Simulation summary

[r2SCAN + spin-orbit coupling] In2Pt3 (P63/mmc), holes (remark: The undoped crystal's own electrons and holes change the coefficient by 10 μV/K or more up to 10²¹ per cm³ at 300 K, up to 10²¹ at 600 K and up to 10²¹ at 900 K, and the second set's often at heavier doping and lower temperature too. Those values, of which some even have their sign reversed, hang on the overlap, and on giving electrons and holes the same relaxation time): Seebeck coefficient (1e+18 cm⁻³ doping, 600 K) = 0 μV/K, Seebeck coefficient (1e+19 cm⁻³ doping, 600 K) = 0 μV/K, Seebeck coefficient (1e+20 cm⁻³ doping, 600 K) = 3 μV/K, Seebeck coefficient (1e+21 cm⁻³ doping, 600 K) = 18 μV/K
[HSE06 + spin-orbit coupling] Pd4Zr2HfSb4 (I-42m), electrons: Seebeck coefficient (1e+18 cm⁻³ doping, 600 K) = -523 μV/K, Seebeck coefficient (1e+19 cm⁻³ doping, 600 K) = -336 μV/K, Seebeck coefficient (1e+20 cm⁻³ doping, 600 K) = -200 μV/K, Seebeck coefficient (1e+21 cm⁻³ doping, 600 K) = -93 μV/K
[r2SCAN + spin-orbit coupling] Ba2ZnAs2 (Ibam), electrons (remark: The undoped crystal's own electrons and holes change the coefficient by 10 μV/K or more up to 10¹⁹ per cm³ at 900 K, and the second set's often at heavier doping and lower temperature too. Those values hang on the gap, and on giving electrons and holes the same relaxation time. r2SCAN usually makes a gap too narrow. HSE06 gives these bands a gap of 1.11 eV): Seebeck coefficient (1e+18 cm⁻³ doping, 600 K) = -566 μV/K, Seebeck coefficient (1e+19 cm⁻³ doping, 600 K) = -373 μV/K, Seebeck coefficient (1e+20 cm⁻³ doping, 600 K) = -206 μV/K, Seebeck coefficient (1e+21 cm⁻³ doping, 600 K) = -107 μV/K
[HSE06 + spin-orbit coupling] RuBiTe (P21/c), electrons: Seebeck coefficient (1e+18 cm⁻³ doping, 600 K) = -629 μV/K, Seebeck coefficient (1e+19 cm⁻³ doping, 600 K) = -442 μV/K, Seebeck coefficient (1e+20 cm⁻³ doping, 600 K) = -261 μV/K, Seebeck coefficient (1e+21 cm⁻³ doping, 600 K) = -138 μV/K
[HSE06 + spin-orbit coupling] Ba3Li4Sb4 (Immm), electrons: Seebeck coefficient (1e+18 cm⁻³ doping, 600 K) = -7 μV/K, Seebeck coefficient (1e+19 cm⁻³ doping, 600 K) = -27 μV/K, Seebeck coefficient (1e+20 cm⁻³ doping, 600 K) = -112 μV/K
[r2SCAN + spin-orbit coupling] BaSrSe2O6 (R-3), holes: Seebeck coefficient (1e+18 cm⁻³ doping, 600 K) = 719 μV/K, Seebeck coefficient (1e+19 cm⁻³ doping, 600 K) = 521 μV/K, Seebeck coefficient (1e+20 cm⁻³ doping, 600 K) = 324 μV/K, Seebeck coefficient (1e+21 cm⁻³ doping, 600 K) = 137 μV/K
[HSE06 + spin-orbit coupling] TeSO5 (P-1), electrons (remark: The electrons are so heavy that they may hop rather than move in bands, which the calculation assumes): Seebeck coefficient (1e+18 cm⁻³ doping, 600 K) = -720 μV/K, Seebeck coefficient (1e+19 cm⁻³ doping, 600 K) = -522 μV/K, Seebeck coefficient (1e+20 cm⁻³ doping, 600 K) = -322 μV/K, Seebeck coefficient (1e+21 cm⁻³ doping, 600 K) = -116 μV/K
[r2SCAN + spin-orbit coupling] Bi2MgBa2 (Cmc21), electrons (remark: The undoped crystal's own electrons and holes change the coefficient by 10 μV/K or more up to 10¹⁸ per cm³ at 600 K and up to 10¹⁹ at 900 K, and the second set's often at heavier doping and lower temperature too. Those values hang on the gap, and on giving electrons and holes the same relaxation time. r2SCAN usually makes a gap too narrow. HSE06 gives these bands a gap of 0.47 eV): Seebeck coefficient (1e+18 cm⁻³ doping, 600 K) = -441 μV/K, Seebeck coefficient (1e+19 cm⁻³ doping, 600 K) = -298 μV/K, Seebeck coefficient (1e+20 cm⁻³ doping, 600 K) = -128 μV/K, Seebeck coefficient (1e+21 cm⁻³ doping, 600 K) = -50 μV/K
[HSE06 + spin-orbit coupling] BaZnAsF (P4/nmm), holes: Seebeck coefficient (1e+18 cm⁻³ doping, 600 K) = 592 μV/K, Seebeck coefficient (1e+19 cm⁻³ doping, 600 K) = 396 μV/K, Seebeck coefficient (1e+20 cm⁻³ doping, 600 K) = 212 μV/K, Seebeck coefficient (1e+21 cm⁻³ doping, 600 K) = 77 μV/K
[r2SCAN + spin-orbit coupling] alpha-uranyl hydroxide, holes: Seebeck coefficient (1e+18 cm⁻³ doping, 600 K) = 721 μV/K, Seebeck coefficient (1e+19 cm⁻³ doping, 600 K) = 523 μV/K, Seebeck coefficient (1e+20 cm⁻³ doping, 600 K) = 330 μV/K, Seebeck coefficient (1e+21 cm⁻³ doping, 600 K) = 166 μV/K
[r2SCAN + spin-orbit coupling] Bi2Sb2Te3Se3 (R3m), electrons (remark: The undoped crystal's own electrons and holes change the coefficient by 10 μV/K or more up to 10¹⁹ per cm³ at 300 K, up to 10¹⁹ at 600 K and up to 10²⁰ at 900 K, and the second set's often at heavier doping and lower temperature too. Those values, of which some even have their sign reversed, hang on the gap, and on giving electrons and holes the same relaxation time. r2SCAN usually makes a gap too narrow. HSE06 gives these bands a gap of 0.06 eV): Seebeck coefficient (1e+20 cm⁻³ doping, 600 K) = -89 μV/K
[r2SCAN+U + spin-orbit coupling] NiLa4O8 (Cmmm), electrons (remark: The undoped crystal's own electrons and holes change the coefficient by 10 μV/K or more up to 10¹⁹ per cm³ at 900 K, and the second set's often at heavier doping and lower temperature too. Those values hang on the gap, and on giving electrons and holes the same relaxation time. HSE06 gives these bands a gap of 2.18 eV): Seebeck coefficient (1e+18 cm⁻³ doping, 600 K) = -750 μV/K, Seebeck coefficient (1e+19 cm⁻³ doping, 600 K) = -553 μV/K, Seebeck coefficient (1e+20 cm⁻³ doping, 600 K) = -355 μV/K, Seebeck coefficient (1e+21 cm⁻³ doping, 600 K) = -162 μV/K
[HSE06 + spin-orbit coupling] CuBiSCl2 (Cmcm), holes: Seebeck coefficient (1e+18 cm⁻³ doping, 600 K) = 741 μV/K, Seebeck coefficient (1e+19 cm⁻³ doping, 600 K) = 542 μV/K, Seebeck coefficient (1e+20 cm⁻³ doping, 600 K) = 346 μV/K, Seebeck coefficient (1e+21 cm⁻³ doping, 600 K) = 160 μV/K
[r2SCAN + spin-orbit coupling] Sr7SnB6O18 (R-3), holes (remark: The holes are so heavy that they may hop rather than move in bands, which the calculation assumes): Seebeck coefficient (1e+18 cm⁻³ doping, 600 K) = 845 μV/K, Seebeck coefficient (1e+19 cm⁻³ doping, 600 K) = 647 μV/K, Seebeck coefficient (1e+20 cm⁻³ doping, 600 K) = 448 μV/K, Seebeck coefficient (1e+21 cm⁻³ doping, 600 K) = 251 μV/K
[HSE06 + spin-orbit coupling] SnZnTeO6 (P321), holes: Seebeck coefficient (1e+18 cm⁻³ doping, 600 K) = 815 μV/K, Seebeck coefficient (1e+19 cm⁻³ doping, 600 K) = 617 μV/K, Seebeck coefficient (1e+20 cm⁻³ doping, 600 K) = 419 μV/K, Seebeck coefficient (1e+21 cm⁻³ doping, 600 K) = 225 μV/K
[r2SCAN + spin-orbit coupling] strontium nitrate (Sr(NO3)2) (Pa-3), holes (remark: The holes are so heavy that they may hop rather than move in bands, which the calculation assumes): Seebeck coefficient (1e+18 cm⁻³ doping, 600 K) = 845 μV/K, Seebeck coefficient (1e+19 cm⁻³ doping, 600 K) = 647 μV/K, Seebeck coefficient (1e+20 cm⁻³ doping, 600 K) = 448 μV/K, Seebeck coefficient (1e+21 cm⁻³ doping, 600 K) = 249 μV/K
[HSE06 + spin-orbit coupling] potassium hexafluorophosphate (KPF6) (R-3), holes (remark: The holes are so heavy that they may hop rather than move in bands, which the calculation assumes): Seebeck coefficient (1e+18 cm⁻³ doping, 600 K) = 836 μV/K, Seebeck coefficient (1e+19 cm⁻³ doping, 600 K) = 638 μV/K, Seebeck coefficient (1e+20 cm⁻³ doping, 600 K) = 440 μV/K, Seebeck coefficient (1e+21 cm⁻³ doping, 600 K) = 245 μV/K
[r2SCAN + spin-orbit coupling] Al2Cu2TeS3 (C2), electrons: Seebeck coefficient (1e+18 cm⁻³ doping, 600 K) = -427 μV/K, Seebeck coefficient (1e+19 cm⁻³ doping, 600 K) = -236 μV/K, Seebeck coefficient (1e+20 cm⁻³ doping, 600 K) = -99 μV/K
[r2SCAN + spin-orbit coupling] tricalcium tungstate (Ca3WO6) (R-3), holes (remark: The holes are so heavy that they may hop rather than move in bands, which the calculation assumes): Seebeck coefficient (1e+18 cm⁻³ doping, 600 K) = 830 μV/K, Seebeck coefficient (1e+19 cm⁻³ doping, 600 K) = 632 μV/K, Seebeck coefficient (1e+20 cm⁻³ doping, 600 K) = 433 μV/K, Seebeck coefficient (1e+21 cm⁻³ doping, 600 K) = 235 μV/K
[r2SCAN + spin-orbit coupling] CsHS2O6F2 (C2/c), holes (remark: The holes are so heavy that they may hop rather than move in bands, which the calculation assumes): Seebeck coefficient (1e+18 cm⁻³ doping, 600 K) = 780 μV/K, Seebeck coefficient (1e+19 cm⁻³ doping, 600 K) = 582 μV/K, Seebeck coefficient (1e+20 cm⁻³ doping, 600 K) = 382 μV/K, Seebeck coefficient (1e+21 cm⁻³ doping, 600 K) = 178 μV/K
[HSE06 + spin-orbit coupling] Bi4Te3Se3 (R3m), electrons: Seebeck coefficient (1e+19 cm⁻³ doping, 600 K) = -127 μV/K, Seebeck coefficient (1e+20 cm⁻³ doping, 600 K) = -88 μV/K
[r2SCAN + spin-orbit coupling] NaSH (P21/m), electrons: Seebeck coefficient (1e+18 cm⁻³ doping, 600 K) = -489 μV/K, Seebeck coefficient (1e+19 cm⁻³ doping, 600 K) = -297 μV/K, Seebeck coefficient (1e+20 cm⁻³ doping, 600 K) = -148 μV/K, Seebeck coefficient (1e+21 cm⁻³ doping, 600 K) = -53 μV/K
[r2SCAN + spin-orbit coupling] Sr2LiSi3 (Fddd), holes (remark: The undoped crystal's own electrons and holes change the coefficient by 10 μV/K or more up to 10²⁰ per cm³ at 300 K, up to 10²⁰ at 600 K and up to 10²¹ at 900 K, and the second set's often at heavier doping and lower temperature too. Those values, of which some even have their sign reversed, hang on the gap, and on giving electrons and holes the same relaxation time. r2SCAN usually makes a gap too narrow. HSE06 gives these bands no gap): Seebeck coefficient (1e+18 cm⁻³ doping, 600 K) = -20 μV/K, Seebeck coefficient (1e+19 cm⁻³ doping, 600 K) = -15 μV/K, Seebeck coefficient (1e+20 cm⁻³ doping, 600 K) = 36 μV/K, Seebeck coefficient (1e+21 cm⁻³ doping, 600 K) = 66 μV/K
[r2SCAN + spin-orbit coupling] Sn3TeSeS (P21/m), holes (remark: The undoped crystal's own electrons and holes change the coefficient by 10 μV/K or more up to 10¹⁹ per cm³ at 600 K and up to 10¹⁹ at 900 K, and the second set's often at heavier doping and lower temperature too. Those values, of which some even have their sign reversed, hang on the gap, and on giving electrons and holes the same relaxation time. r2SCAN usually makes a gap too narrow. HSE06 gives these bands a gap of 0.54 eV): Seebeck coefficient (1e+18 cm⁻³ doping, 600 K) = 97 μV/K, Seebeck coefficient (1e+19 cm⁻³ doping, 600 K) = 353 μV/K, Seebeck coefficient (1e+20 cm⁻³ doping, 600 K) = 188 μV/K, Seebeck coefficient (1e+21 cm⁻³ doping, 600 K) = 62 μV/K